Compound	Symmetry	Functional	S (n-type, 10²¹ cm⁻³, 600 K, 1/τ ∝ DOS) [μV/K]	Thermoelectric power for 10²¹ holes/cm³ at 600 K assuming a relaxation time inversely proportional to the density of states [μV/K]
monoclinic Cs₂O₉Ti₄	#12	Boltzmann transport with scattering in proportion to the density of states (r2SCAN's bands fitted to HSE06's, with spin-orbit coupling)	-38	161